Calculated properties

Within r2SCAN+rVV10, rhombohedral GeH₆Na₂O₆ in R-3 is found to have a shear modulus μ of 25 GPa and an elastic modulus of 62 GPa.
monoclinic barium platinum phosphide Ba₆Pt₂P in C2/m was studied in r2SCAN+rVV10, where its shear modulus μ equals 6.2 GPa, its elastic modulus equals 16.3 GPa, its Poisson ratio equals 0.32, its density equals 4.96 g/cm^3, its bulk modulus B equals 14.3 GPa and its universal anisotropy equals 2.8.
tetragonal niobium phosphide NbP in I4₁md was studied in r²SCAN, where its shear modulus μ equals 117 GPa and its elastic modulus equals 292 GPa.
Within r²SCAN, Ga2GeSe in I-42d is found to have a shear modulus μ of 35.7 GPa, an elastic modulus of 89.3 GPa, a Poisson ratio of 0.25, a density of 5.09 g/cm^3, a bulk modulus B of 59.6 GPa and a universal anisotropy of 0.49.